Calculated properties

We ran r2SCAN meta-GGA on NS2Y4 in R-3m and found that its N(EF) is 0.27 per eV per atom.

When NiGa in contact with 4H-SiC(000-1) is calculated with r2SCAN with HSE06 band edges (remark: this method failed its lab check), the Schottky barrier height for electrons is 1.66 eV and the Schottky barrier height for holes is 1.47 eV.

When Au9BiGa2 in P6/mmm is calculated with r2SCAN meta-GGA, the CIE 1976 lightness is 87, the colour parameter a* is 2, the b* (CIELAB color) is 5 and the CIELAB chroma C* is 5.

We ran r2SCAN+rVV10 on Ag2Br8Cd3 in R-3m and found that its average volume per atom is 28 Å3/atom.

We ran r2SCAN+rVV10 on trigonal SiTe2(0001) on top of rutile CoF2(100) and found that its minimum interfacial distance is 3.24 Å and its interface dipole is -0.34 eV.

We ran HSE06 hybrid DFT on the (311) surface of γ′-Ni3Al in Pm-3m (6.4 Å film) (remark: doubtful) and found that its work function φ is 4.3 eV.

When PbHg3S2Te2 in Amm2 is calculated with r2SCANh, the calculated band gap is 1.0 eV.

We ran r2SCAN meta-GGA on hexagonal K2SiF6 in P63mc and found that its band center of the strongest IR absorption is 717 cm-1, its highest infrared intensity among the vibrational modes is 1116 km/mol, its total integrated IR intensity is 2253 km/mol and its highest longitudinal-optic (LO) polar mode frequency is 802 cm-1.